DFT results

formula, space group, theory, remark, result
Sn₃Ga₈Te₁₇, Pm, r2SCAN+rVV10, -, net magnetic moment 0.00 μB per formula unit
NaCl-type ErAs, -, PBEsol, other calculations of this phase find no net moment, net moment 2.74 μB per formula unit
PtNi₅Se₈, F-43m, r2SCAN, -, magnetic moment 0.73 μB per formula unit
Sn₉Ca₄Te₁₃, I4/m, r2SCAN, -, total magnetic moment 0.00 μB/formula unit
RbNi3Te3, Fmmm, r2SCAN+rVV10, the magnetic order is undecided, total spin moment 1.70 μB per formula unit
Zr₅Sc₃N₈, R-3m, r2SCAN, -, total spin moment 0.00 μB per formula unit
MgLa₂Sb₄, P-4m2, r2SCAN, -, net magnetic moment 0.00 μB/formula unit
GaNiCo₂, Cmcm, r2SCAN, -, total spin moment per formula unit 0.00 μB
BiRh₂Te, P-6m2, r2SCAN, -, total spin moment 0.00 μB/formula unit
TiMg, P4/mmm, LDA, -, net moment per formula unit 0.00 μB
LaMn2GeSi, I4mm, r2SCAN, -, net magnetic moment 0.00 μB per formula unit
PbZn₅Eu₂, Cmcm, PBE+U, another spin order may be lower, net magnetic moment 14.66 μB per formula unit
Zn₆TiSc₂, P6/mmm, r2SCAN, -, magnetic moment 1.31 μB per formula unit
ReAgF6, R-3, r2SCAN, -, magnetic moment per formula unit 2.0 μB
Ba2OTe, P4/nmm, r2SCAN+rVV10, -, net magnetic moment per formula unit 0.00 μB
SnSr₂, Pnma, r2SCAN, -, magnetic moment 0.00 μB/formula unit
SnIn₂O₄, P2₁/c, r2SCAN+rVV10, -, net moment 0.00 μB per formula unit
Au₈CuCo, Cmmm, LDA, not the ground state, net magnetic moment per formula unit 1.39 μB
L12 InPt₃, Pm-3m, r2SCAN, -, magnetic moment 0.00 μB per formula unit
Tl₂Eu, P6₃/mmc, r2SCAN, -, magnetic moment 0.00 μB/formula unit
NpCdBa₂O₆, P2₁/c, r2SCAN+U, -, magnetic moment 0.00 μB/formula unit
CuTe2Cl, P21/c, optB86b-vdW, -, magnetic moment per formula unit 0.00 μB
BiAsP2Se6, P1, vdW-DF-cx, -, net moment per formula unit 0.00 μB
TlSbSeS, P-1, r2SCAN+rVV10, -, net moment 0.00 μB/formula unit